First-principles data

| Formula | Symmetry | System | Functional | Remark | Result |
|---|---|---|---|---|---|
| BaMg2PtAg | I4mm | (110) surface, ending in 2 Mg over BaPtAg and, on the other side, ending in BaPtAg over 2 Mg | r²SCAN | - | averaged surface energy E_surf 0.79 J m-2; directionally averaged mean tensile surface stress f 0.4 N/m |
| AuPt2Pd3 | P4/mmm, tetragonal | - | r²SCAN | metallic, and in good metals electrons carry most of the heat | ratio of bulk modulus to shear modulus 3.77; longitudinal wave velocity 4.11 km s⁻¹; speed of sound (transverse waves) 1.82 km s⁻¹; average sound velocity 2.05 km s⁻¹; T_Debye 245 K; amorphous limit of the lattice thermal conductivity 0.69 W/(m K) |